Computed values

r²SCAN+rVV10 gives hexagonal Tl₅Sr₃Br₁₂ in P6̄2m a states at Fermi level with spin-orbit coupling of 0.41 per eV per atom.
GAM gives HfCoSi2 in Cmcm a density of states within about 0.2 eV of the Fermi level of 0.393 states/eV per atom.